Calculated properties

Ba4PbBi2SnO12 (R-3) by r2SCAN meta-GGA -> plasma energy (minimum over polarisation directions) 2.57 eV, middle principal plasma frequency normalised by the highest 1, fraction of incident solar radiation absorbed by a flat surface 73 %, daylight transmittance at a film thickness of 200 nm 6 %, plasmonic figure of merit −ε′/ε″ at 555 nm 0.00, reflectance at 555 nm 13 %
Co5Ga8 (P4/mmm), wavelength: 555, thickness: 10 by r2SCAN meta-GGA -> plasma energy (minimum over polarisation directions) 1.50 eV, middle principal plasma frequency normalised by the highest 1, reflectance at 555 nm 38 %, plasmonic figure of merit −ε′/ε″ at 555 nm 0.00, L* value 69, color coordinate a* 4